r2SCAN+U and r2SCAN run on hexagonal SrNiO₃ finished: ⟨ε∞⟩ = 5.62
r2SCAN+rVV10 and r2SCAN run on cubic HgCd₃Se₄ [P-43m] finished: ⟨ε∞⟩ = 7.79